First-principles data

| formula | space group | case | theory | energy of defect formation with the Fermi level at the gap centre [eV] |
|---|---|---|---|---|
| Ga7BN8 | Cm | C on N's site, site 4b at 0.08 0.28 0.53, in the growth that favours it most | r2SCAN with HSE06 band edges | 1.54 |
| trigonal BiI3 | #162 | tin replacing bismuth, in equilibrium with the phases into which the crystal would decompose | r2SCAN+rVV10 with HSE06 band edges | 0.54 |